First-principles data

* ZnRh2In in No. 225, on the lattice of LiRh2In: hybrid DFT (HSE06) density of states within about 0.2 eV of the Fermi level 0.254 states/eV per atom
* Mg8In in No. 139: PET-OMat-S (machine-learned potential) lowest optical phonon at the zone centre (negative if imaginary) 95.62 cm⁻¹